Computed values

| compound | space group | system | theory | result |
|---|---|---|---|---|
| C6H18MnN4Se3Sn | P-1 | - | r2SCAN+rVV10 | distance to the convex hull 74 meV atom⁻¹; energy of cohesion 3.97 eV atom⁻¹; density 2.67 g cm⁻³; E_form (SOC) -0.260 eV atom⁻¹ |
| Ag2SnSbS4 | Pmn21 | - | r2SCAN+rVV10 | enthalpy of formation -0.23 eV atom⁻¹ |
| Y5AuTe4 | I4/m | (110) facet | r2SCAN | vacuum work function 3.24 eV |
| FeCo3Ni4 | Immm | - | r2SCAN | volume per atom 10.8 Å3/atom |